Computed values

r2SCAN with HSE06 band edges run on Cu2GaAlSe2S2 [C2], substitutional Si impurity at the Ga site (remark: further charges may be stable) finished: zero phonon line (hole capture at charge -1) = 1.87 eV, relaxation energy (hole capture at charge -1) = 0.73 eV, mean phonon energy (hole capture at charge -1) = 16 meV, lower bound on the Huang Rhys factor (hole capture at charge -1) = 44.7, classical barrier to nonradiative capture (hole capture at charge -1) = 0.45 eV, emission peak if radiative (hole capture at charge -1) = 1.14 eV
r2SCAN with HSE06 band edges run on titanite-type CaAlSiO4F, Al monovacancy (remark: further charges may be stable) finished: zero phonon line (electron capture at charge -2) = 4.00 eV, relaxation energy (electron capture at charge -2) = 1.39 eV, mean phonon energy (electron capture at charge -2) = 71 meV, lower bound on the Huang Rhys factor (electron capture at charge -2) = 19.5, classical barrier to nonradiative capture (electron capture at charge -2) = 1.22 eV, emission peak if radiative (electron capture at charge -2) = 2.61 eV
r2SCAN with HSE06 band edges run on InNbO4 [P2/c], interstitial In (remark: further charges may be stable) finished: zero phonon line (hole capture at charge +1) = 3.79 eV, relaxation energy (hole capture at charge +1) = 1.20 eV, mean phonon energy (hole capture at charge +1) = 47 meV, emission peak if radiative (hole capture at charge +1) = 2.59 eV, emission width at 300 K (hole capture at charge +1) = 0.66 eV
r2SCAN+rVV10 with HSE06 band edges run on AgVO3·H2O [Pnma], substitutional Mo impurity at the vanadium site finished: zero phonon line (hole capture at charge 0) = 2.28 eV, relaxation energy (hole capture at charge 0) = 0.48 eV, mean phonon energy (hole capture at charge 0) = 117 meV, emission peak if radiative (hole capture at charge 0) = 1.80 eV, emission width at 300 K (hole capture at charge 0) = 0.57 eV
r2SCAN+rVV10 with HSE06 band edges run on NbS4 [C2/c], substitutional N impurity at the S site, Wyckoff site 8f, x = 0.23, y = 0.31, z = 0.76 finished: zero phonon line (hole capture at charge -1) = 0.93 eV, relaxation energy (hole capture at charge -1) = 0.21 eV, mean phonon energy (hole capture at charge -1) = 40 meV, classical barrier to nonradiative capture (hole capture at charge -1) = 0.62 eV, emission peak if radiative (hole capture at charge -1) = 0.72 eV, emission width at 300 K (hole capture at charge -1) = 0.27 eV
r2SCAN+rVV10 with HSE06 band edges run on zirconium nitride bromide (ZrNBr) [R-3m], substitutional vanadium impurity at the Zr site finished: zero phonon line (hole capture at charge 0) = 1.57 eV, relaxation energy (hole capture at charge 0) = 0.60 eV, mean phonon energy (hole capture at charge 0) = 58 meV, lower bound on the Huang Rhys factor (hole capture at charge 0) = 10.5, classical barrier to nonradiative capture (hole capture at charge 0) = 0.38 eV, emission peak if radiative (hole capture at charge 0) = 0.96 eV
r2SCAN+rVV10 with HSE06 band edges run on TiSnO3 [P21/m], Cl on O's site, site 2e at 0.81 0.25 0.33 finished: zero phonon line (hole capture at charge 0) = 1.99 eV, relaxation energy (hole capture at charge 0) = 0.62 eV, mean phonon energy (hole capture at charge 0) = 74 meV, lower bound on the Huang Rhys factor (hole capture at charge 0) = 8.4, classical barrier to nonradiative capture (hole capture at charge 0) = 0.76 eV, emission peak if radiative (hole capture at charge 0) = 1.37 eV
r2SCAN+rVV10 with HSE06 band edges run on chalcopyrite AGSe, interstitial Se finished: zero phonon line (electron capture at charge +1) = 1.12 eV, relaxation energy (electron capture at charge +1) = 0.09 eV, emission peak if radiative (electron capture at charge +1) = 1.03 eV, emission width at 300 K (electron capture at charge +1) = 0.16 eV
r2SCAN with HSE06 band edges run on polar orthorhombic zirconium dioxide, O monovacancy, Wyckoff site 4a, x = 0.13, y = 0.43, z = 0.36 (remark: further charges may be stable) finished: zero phonon line (hole capture at charge +1) = 3.60 eV, relaxation energy (hole capture at charge +1) = 0.95 eV, mean phonon energy (hole capture at charge +1) = 53 meV, lower bound on the Huang Rhys factor (hole capture at charge +1) = 17.9, classical barrier to nonradiative capture (hole capture at charge +1) = 1.83 eV, emission peak if radiative (hole capture at charge +1) = 2.64 eV
r2SCAN+rVV10 with HSE06 band edges run on MgCdSe2 [R3m], Cd antisite on the Se site, Wyckoff site 3a, x = 0, y = 0, z = 0.88 finished: zero phonon line (hole capture at charge +1) = 1.42 eV, relaxation energy (hole capture at charge +1) = 0.66 eV, mean phonon energy (hole capture at charge +1) = 13 meV, lower bound on the Huang Rhys factor (hole capture at charge +1) = 52.8, classical barrier to nonradiative capture (hole capture at charge +1) = 0.22 eV, emission peak if radiative (hole capture at charge +1) = 0.76 eV
r2SCAN with HSE06 band edges run on BiB3O6 [Pca21], Cl on O's site, site 4a at 0.21 0.31 0.54 (remark: further charges may be stable) finished: zero phonon line (hole capture at charge 0) = 4.48 eV, relaxation energy (hole capture at charge 0) = 0.98 eV, mean phonon energy (hole capture at charge 0) = 76 meV, lower bound on the Huang Rhys factor (hole capture at charge 0) = 12.9, classical barrier to nonradiative capture (hole capture at charge 0) = 3.13 eV, emission peak if radiative (hole capture at charge 0) = 3.50 eV
r2SCAN with HSE06 band edges run on Fr3Lu(PO4)2 [P-3m1], O monovacancy, Wyckoff 2d, x = 1/3, y = 2/3, z = 0.87 (remark: further charges may be stable) finished: zero phonon line (electron capture at charge +1) = 3.22 eV, relaxation energy (electron capture at charge +1) = 1.74 eV, mean phonon energy (electron capture at charge +1) = 68 meV, classical barrier to nonradiative capture (electron capture at charge +1) = 0.31 eV, emission peak if radiative (electron capture at charge +1) = 1.48 eV, emission width at 300 K (electron capture at charge +1) = 0.87 eV
r2SCAN+rVV10 with HSE06 band edges run on AgMg2AlTe4 [I-42m], Si on Al's site finished: zero phonon line (hole capture at charge 0) = 1.68 eV, relaxation energy (hole capture at charge 0) = 0.32 eV, mean phonon energy (hole capture at charge 0) = 21 meV, lower bound on the Huang Rhys factor (hole capture at charge 0) = 15.7, classical barrier to nonradiative capture (hole capture at charge 0) = 1.44 eV, emission peak if radiative (hole capture at charge 0) = 1.36 eV
r2SCAN with HSE06 band edges run on chalcopyrite-type ZGP, P antisite on the Zn site finished: zero phonon line (hole capture at charge 0) = 1.11 eV, relaxation energy (hole capture at charge 0) = 0.39 eV, mean phonon energy (hole capture at charge 0) = 26 meV, lower bound on the Huang Rhys factor (hole capture at charge 0) = 15.1, classical barrier to nonradiative capture (hole capture at charge 0) = 0.34 eV, emission peak if radiative (hole capture at charge 0) = 0.72 eV
r2SCAN with HSE06 band edges run on magnesium germanium nitride (MgGeN2) [Cm], Ge antisite on the N site, Wyckoff site 2a, x = 0.2, y = 0, z = 0.09 (remark: further charges may be stable) finished: zero phonon line (hole capture at charge -1) = 2.01 eV, relaxation energy (hole capture at charge -1) = 0.49 eV, mean phonon energy (hole capture at charge -1) = 64 meV, lower bound on the Huang Rhys factor (hole capture at charge -1) = 7.7, classical barrier to nonradiative capture (hole capture at charge -1) = 1.18 eV, emission peak if radiative (hole capture at charge -1) = 1.52 eV
r2SCAN with HSE06 band edges run on lead uranate (PbUO4) [Pbcm], substitutional Bi impurity at the Pb site (remark: further charges may be stable) finished: zero phonon line (hole capture at charge 0) = 1.81 eV, relaxation energy (hole capture at charge 0) = 0.68 eV, mean phonon energy (hole capture at charge 0) = 78 meV, lower bound on the Huang Rhys factor (hole capture at charge 0) = 8.7, classical barrier to nonradiative capture (hole capture at charge 0) = 0.47 eV, emission peak if radiative (hole capture at charge 0) = 1.13 eV